Crystal; Space group; Case; Functional; Formation energy with Fermi level at valence band top (charge +1) [eV]; Formation energy with Fermi level at valence band top (charge 0) [eV]; Formation energy with Fermi level at valence band top (charge -1) [eV]
Mg3HgS4; P-43m; Li on Hg's site, in the growth that favours it most; r2SCAN with HSE06 band edges; 0.96; 1.13; 2.00